Computed values

tetragonal PZT 50/50 (Pb2ZrTiO6) in I4/m, tetragonal; PBE; cell volume V: 271.8 Å³; number of atoms in the cell: 20
BaPdAsO6 in P312; rMS-RPBEl; volume of the conventional unit cell: 134.0 Å³; number of formula units Z: 1
SrLaPSe in R3m; vdW-DF2; unit-cell volume (hexagonal axes): 378.1 Å³; number of atoms in the cell: 12
Heusler InNi2Ti; PET-OMat-S (machine-learned potential); cell volume V: 229.0 Å³; number of formula units Z: 4
HfAu4Ag in C2/m; SevenNet-0 (machine-learned potential); volume of the conventional unit cell (Z = 2): 221.9 Å³
tetragonal Zn5S3Te2 in I4/mmm, tetragonal; LDA; volume of the conventional unit cell: 374.7 Å³; number of formula units Z: 2
monoclinic Zn2Hg4Se3Te3 in Pm, monoclinic; Stillinger-Weber (force field); unit cell volume: 346.5 Å³; number of formula units Z: 1
monoclinic AuRbTeSe2 in C2/c, monoclinic; PBEsol+D3; cell volume V: 563.5 Å³; number of formula units Z: 4
trigonal Al2ScBN4 in P3m1, trigonal; MACE-MPA-0 (machine-learned potential); cell volume V (Z = 1): 83.42 Å³
tetragonal ZnMoBa2N in P4/mmm, tetragonal; LDA (remark: doubtful); unit cell volume: 122.5 Å³; number of formula units Z: 1; volume per atom: 24.49 Å³
K2SiP2 in Ibam; r2SCAN+rVV10; conventional cell volume (Z = 4): 532.6 Å³
Cs2ZnGe3S8 in P21/c; revPBE+D3 (remark: it relaxed far from the starting structure); cell volume (56 atoms): 1506 Å³